{"formula": "triclinic YSc2Hf3C5N", "sg": "P1", "xc": "PET-OMAD-S (machine-learned potential)", "unit cell volume (12 atoms) [Å³]": 152.0}
{"formula": "TiNb2AlC2", "sg": "P63/mmc", "xc": "HSE06 hybrid DFT", "volume of the unit cell [Å³]": 154.4, "number of formula units Z": 2}